Computed values

With SevenNet-0 (machine-learned potential), we obtain for YSeF in P4/nmm a unit cell volume (6 atoms) of 107.9 Å³.
Calculations on Os1 Sb1 Ta1 in F$\bar{4}$3m with PET-MAD-S 1.6+D3(BJ) (machine-learned potential) yield a conventional cell volume (12 atoms) of 234.0 Å³ and a volume per atom of 19.50 Å³.
Calculations on Ag1 Nb1 S3 in R3c with DFT-PBEsol yield a unit-cell volume (hexagonal axes, Z = 6) of 588.7 Å³.
With DFT-r2SCAN, we obtain for InGa6N4As3 in R3m a conventional cell volume (hexagonal axes) of 693.8 Å³ and a number of atoms in the cell of 42.
With MACE-MPA-0+D3(BJ) (machine-learned potential), we obtain for S8 Se2 Sn5 in P3m1 a volume of the unit cell of 344.3 Å³ and a number of atoms in the cell of 15.
With r²SCAN+rVV10, we obtain for Bi1 Cl6 Tl3 in P4$_{2}$/m a cell volume V of 580.4 Å³ and a number of formula units Z of 2.
With DFT-r2SCAN, we obtain for Cs2(BF4)Cl in I4/mcm a conventional cell volume of 733.1 Å³ and a number of formula units Z of 4.
With DFT-PBEsol, we obtain for Al3GaS4Te2 in Cm a conventional cell volume of 501.1 Å³ and a number of formula units Z of 2.
With MACE-MPA-0 (machine-learned potential), we obtain for Ga1 In3 P3 Sb1 in Pmm2 a conventional cell volume of 217.3 Å³ and a number of formula units Z of 1.
Calculations on Co7 Ir1 in Fm$\bar{3}$m with DFT-HSE06 yield a unit-cell volume (32 atoms) of 389.1 Å³.
Calculations on Au1 O2 Y2 in I4/mmm with DFT-HSE06 yield a unit cell volume (10 atoms) of 178.7 Å³ and a volume per atom of 17.87 Å³.
Calculations on NaNbO2 in P63/mmc with r²SCAN+rVV10 yield a volume of the unit cell of 87.84 Å³, a number of atoms in the cell of 8 and a volume per atom of 10.98 Å³.
With SevenNet-0 (machine-learned potential), we obtain for Fe2B in I4/mcm a volume of the unit cell of 108.2 Å³ and a number of atoms in the cell of 12.
Calculations on In3 Mg1 Pr1 Pt1 in Pmma with MACE-MPA-0 (machine-learned potential) yield a unit cell volume (12 atoms) of 281.3 Å³ and a volume per atom of 23.44 Å³.
Calculations on Cu1 Ga1 O2 in P4mm with PBE+D3(BJ) yield a unit-cell volume of 49.36 Å³ and a number of formula units Z of 1.
Calculations on Co6 In5 Mn1 in Cmmm with DFT-r2SCAN yield a cell volume V (Z = 2) of 355.2 Å³ and a volume per atom of 14.80 Å³.